Computed values

At the PBE level, ilmenite-type NbNaO3 shows a formation energy per atom of -2.52 eV/atom. In experiments on NbNaO3 (Pbcm), the formation enthalpy is -1315.9 kJ/mol (298 K).

According to r2SCAN+rVV10, NbSbS2 in P63/mmc has a formation energy per atom of -0.92 eV/atom.

At the r2SCAN+U level, NiRbF3 in P63/mmc, No. 194 shows a formation energy per atom of -2.60 eV/atom.

At the r2SCAN+rVV10 level, K2AlHTe2 in Ibam shows a formation energy per atom of -0.68 eV/atom.

At the r2SCAN level, MgRu2Sb in Fm-3m shows a formation energy per atom of -0.23 eV/atom.

According to r2SCAN+rVV10, Ba2PCl in R-3m, No. 166 has a formation energy per atom of -2.00 eV/atom.

According to r2SCAN+U, FeSr2O4 in Cmce, No. 64 has a formation energy per atom of -2.52 eV/atom.

At the MACE-MPA-0 (machine-learned potential) level, Cu2Co in I4/mmm, No. 139 shows a formation energy per atom of 0.13 eV/atom.